Computed values

RuPt2 in Immm by optB86b-vdW => unit cell volume 88.34 Å³, number of formula units Z 2
In4P3N in R3m by r2SCAN meta-GGA => cell volume (hexagonal axes) 554.1 Å³, number of atoms in the cell 24, volume per atom 23.09 Å³
CsK2CeCl6 in R3 by PBE0 => unit cell volume (hexagonal axes, Z = 3) 1141 Å³
Pt2Ni3 in I4/mmm by DFT (PBEsol) => cell volume V (Z = 2) 123.8 Å³, volume per atom 12.38 Å³
Ba2MgMoO6 in Fm-3m by r2SCAN meta-GGA => conventional cell volume 530.4 Å³, number of formula units Z 4
CdBi2PbO6 in R3 by SevenNet-l3i5 (machine-learned potential) => unit cell volume (hexagonal axes) 475.8 Å³, number of formula units Z 3
Sr5In2Bi6 in Pbam by r2SCAN+rVV10 => unit cell volume 924.8 Å³, number of atoms in the cell 26
SmThN2Br in P3m1 by r2SCAN meta-GGA => unit-cell volume 105.3 Å³, number of atoms in the cell 5
Ga3P2As in P3m1 by DFT (PBEsol) => unit cell volume 125.5 Å³, number of formula units Z 1, volume per atom 20.91 Å³
MgZn2Se3 in Pmm2 by DFT (PBE) => unit-cell volume 295.9 Å³, number of formula units Z 2
Ag4SnGe3P4H12I8Br4 in P1 by HSE06 hybrid DFT => unit cell volume (36 atoms) 1011 Å³, volume per atom 28.07 Å³
PdPt2Al in P4/mmm by DFT (PBEsol) => volume of the conventional unit cell 57.66 Å³, number of formula units Z 1, volume per atom 14.41 Å³